We ran PET-OMAD-S (machine-learned potential) on HfNbC₂ (I4₁/amd, #141) and found that its volume of the conventional unit cell (Z = 4) is 185.0 Å³.

When CsRbMnHgF₆ (F4̄3m, #216) is calculated with PBEsol+U (remark: doubtful), the volume of the conventional unit cell (40 atoms) is 682.3 Å³ and the volume per atom is 17.06 Å³.

When PdAuZn₂ (I4/mmm, #139) is calculated with GGA-PBE, the volume of the conventional unit cell is 122.2 Å³ and the number of atoms in the cell is 8.

When SrCa(CO3)2 (Pmc21) is calculated with r²SCAN, the volume of the conventional unit cell is 246.2 Å³, the number of formula units Z is 2 and the volume per atom is 12.31 Å³.

We ran PBE+U on BiMn₅Ni₂O₁₂ (Cm, #8) and found that its volume of the conventional unit cell (40 atoms) is 420.4 Å³.

We ran EAM (force field) on Mo₃Ag (Pm3̄n, #223) and found that its volume of the conventional unit cell (8 atoms) is 132.6 Å³ and its volume per atom is 16.58 Å³.

We ran r2SCAN+rVV10 on tantala (Ta₂O₅) (Imma, #74) and found that its volume of the conventional unit cell is 424.5 Å³, its number of atoms in the cell is 28 and its volume per atom is 15.16 Å³.

When niobium ditelluride (NbTe₂) (P6₃/mmc, #194) is calculated with rVV10, the volume of the conventional unit cell (Z = 4) is 331.9 Å³ and the volume per atom is 27.66 Å³.